PbMoY in P4/nmm by rMS-RPBEl → volume of the unit cell 139.3 Å³, number of formula units Z 2
Sc3CuN2S2 in P-4m2 by LAK → cell volume V (Z = 1) 140.8 Å³
C3H16N2O8P2 in C2/c by r2SCAN+rVV10 → volume of the conventional unit cell (124 atoms) 964.7 Å³
SnNiSrN in P4/nmm by DFT-PBEsol → cell volume 143.9 Å³, number of atoms in the cell 8, volume per atom 17.99 Å³
ZnAu2Y3 in P4/mmm by DFT-PBEsol → unit cell volume 132.9 Å³, number of formula units Z 1, volume per atom 22.15 Å³
W2Co3Ni3 in R32 by DFT-r2SCAN → unit cell volume (hexagonal axes) 280.6 Å³, number of atoms in the cell 24
SrNiCl6 in R-3m by DFT (LDA) → conventional cell volume (hexagonal axes) 503.8 Å³, number of atoms in the cell 24
cubic CsPbF3 in Pm-3m by DFT (LDA) → conventional cell volume (Z = 1) 104.1 Å³, volume per atom 20.81 Å³
TiGe in F-43m by DFT-r2SCAN → unit-cell volume (8 atoms) 197.8 Å³
VO (vanadium monoxide) in P63/mmc by DFT-r2SCAN → conventional cell volume (8 atoms) 78.08 Å³
ZnRh2SnO6 in Cm by r2SCAN+rVV10 → unit cell volume (Z = 8) 902.4 Å³
Cu4PdZr in F-43m by DFT-r2SCAN → unit-cell volume (24 atoms) 323.0 Å³
C6H12O4·H2O in C2 by r2SCAN+rVV10 → cell volume V 372.5 Å³, number of formula units Z 2, volume per atom 7.450 Å³
Ru2YSi2 in Fmmm by HISS → volume of the conventional unit cell 325.0 Å³, number of formula units Z 4, volume per atom 16.25 Å³
AgAuZr6 in I4/mmm by DFT-r2SCAN → cell volume 345.1 Å³, number of atoms in the cell 16
TiCu3LiS4 in Fmm2 by r2SCAN+rVV10 → conventional cell volume (Z = 4) 635.4 Å³, volume per atom 17.65 Å³